| Formula | Symmetry | System | Theory | Remark | Result |
|---|---|---|---|---|---|
| Al8P5As3 | Cm | - | hybrid DFT (HSE06) | - | calculated widest gap near the Fermi level 2.434 eV; calculated gap between filled and empty levels 2.434 eV |
| Ir10CrV | Imm2 | - | DFT (PBEsol) | - | volume 14 Å³ per atom |
| CuAuSb | F-43m | - | MS2 | - | volume 20 Å³ per atom |
| AlHo2 | Pnma | (100)-oriented surface, top layer a half layer of Ho, then Ho | DFT (r2SCAN) | - | work function 2.7 eV |
| AlPdIrTi | I-4m2 | - | DFT (r2SCAN) | metallic, and in good metals electrons carry most of the heat | bulk over shear modulus 2.59; longitudinal sound speed 5.49 km/s; transverse sound speed 2.77 km/s; mean sound speed 3.11 km/s; Debye temperature 380 K; minimum lattice thermal conductivity 1.0 W/(m K) |
| GaVTi2 | Ama2 | - | DFT (r2SCAN) | - | electrons per atom (filled shells, Ti 3d) 2.9; band centre from the Fermi level (filled shells, Ti 3d) -1.45 eV; electrons per atom (filled shells, V 3d) 3.9; band centre from the Fermi level (filled shells, V 3d) -1.50 eV; electrons per atom (filled shells, Ga 4s) 1.2; band centre from the Fermi level (filled shells, Ga 4s) -7.11 eV |
| Nb2Rb5S4Cl9 | Immm | - | r2SCAN+rVV10 | - | electron effective mass 5.40 electron masses |
| Ru3CuO12 | R3c | - | r2SCAN+U | - | calculated least direct gap 0.07 eV |